compound, space group, theory, result
ScTiN, P-6m2, MS1, cell volume (6 atoms) 84.44 Å³
La₆NiAg₂, P2₁/c, r2SCAN, cell volume (Z = 2) 573.5 Å³
CoSb₂O₃Cl₂, P1̄, r2SCAN+U+rVV10, cell volume (16 atoms) 300.2 Å³
zinc(II) oxide, P4/mmm, LDA, cell volume 26.38 Å³; number of formula units Z 1; volume per atom 13.19 Å³
CaAu₄In₂, I4/mmm, r2SCAN, cell volume 290.8 Å³; number of atoms in the cell 14; volume per atom 20.77 Å³
CuAl₃P₂Te₂, P4̄m2, MACE-MPA-0 (machine-learned potential), cell volume (8 atoms) 193.4 Å³
ordered Si₀.₅Sn₀.₅, P3m1, PBEsol, cell volume 215.1 Å³; number of atoms in the cell 8
ordered HgS₀.₄Se₀.₂Te₀.₄, C2/m, HISS, cell volume 495.4 Å³; number of atoms in the cell 20
PuTl₃, Pm3̄m, LDA, cell volume (Z = 1) 98.74 Å³
V₂CoNiSi₂, R3m, PET-OMat-S (machine-learned potential), "cell volume (hexagonal axes, 18 atoms) 241.1 Å³"
Zn₃Y₆Al₂In, Immm, HSE12s, cell volume (Z = 2) 574.6 Å³
Ba₂Mo₂NO₅, P4/mmm, PBEsol, cell volume 128.9 Å³; number of atoms in the cell 10; volume per atom 12.89 Å³
Ti₄Zr₄Bi₃Sb, Amm2, PBEsol, cell volume 509.3 Å³; number of atoms in the cell 24; volume per atom 21.22 Å³
B₅N₂P₃, Imm2, PBE, cell volume 185.2 Å³; number of atoms in the cell 20
GaAlAsSb, Pmm2, optB88-vdW, cell volume (4 atoms) 108.0 Å³
B₇P₂As₃Sb₂, R3m, PBEsol0, cell volume (hexagonal axes) 586.3 Å³; number of atoms in the cell 42
simple cubic arsenic, -, SCAN+rVV10, cell volume 19.37 Å³; number of atoms in the cell 1
YInTe₂, R3̄m, HSEsol, cell volume (hexagonal axes) 392.4 Å³; number of formula units Z 3; volume per atom 32.70 Å³
NaLi₅CdCl₈, Immm, SevenNet-0+D3(BJ) (machine-learned potential), cell volume (Z = 2) 555.8 Å³; volume per atom 18.53 Å³
Sc₂SbTe, P6̄m2, r2SCAN, cell volume 103.7 Å³; number of formula units Z 1
Fe₉Al₂Ge, P3̄m1, PET-OMat-S (machine-learned potential), cell volume 145.8 Å³; number of atoms in the cell 12; volume per atom 12.15 Å³
trigonal Se, P3221, r2SCAN+rVV10, cell volume (3 atoms) 80.71 Å³
TiV₁₅, Pm3̄m, PBEsol, cell volume 210.4 Å³; number of atoms in the cell 16
double perovskite strontium yttrium tantalate, -, PBE, cell volume 287.2 Å³; number of formula units Z 2
germania, I4/mmm, PBEsol, cell volume (24 atoms) 511.5 Å³
H5NCl2, Imm2, HSE06+D3, cell volume (Z = 2) 222.9 Å³
Cu₂CdPbS₂Se₂, Fmm2, PET-MAD-S 1.6 (machine-learned potential), cell volume 758.0 Å³; number of formula units Z 4
Rb₂K₂BeAs₂, R3̄m, LDA+SOC, "cell volume (hexagonal axes, 21 atoms) 702.1 Å³"
barium manganese arsenide, I4/mmm, PBEsol, cell volume (Z = 2) 209.4 Å³
MgNiFe₂Mo₂O₈, C2/m, r2SCAN+U, cell volume 313.3 Å³; number of atoms in the cell 28
KNb₆S₈, P3̄, r2SCAN, cell volume (15 atoms) 276.6 Å³
Cr₅B₃, I4/mcm, HSE06, cell volume (32 atoms) 282.9 Å³